Simulation summary

Q: What does r2SCAN+U give for Ag$_{2}$CuHF$_{6}$ (space group Pmn2$_{1}$, orthorhombic)?
A: The V$_{zz}$ at the H nucleus is 1.99 ×10²¹ V/m², the (V$_{xx}$ − V$_{yy}$)/V$_{zz}$ at the H site is 0.06, the H NQCC (absolute value) is 0.137 MHz and the frequency of the uppermost H NQR line is 0.105 MHz.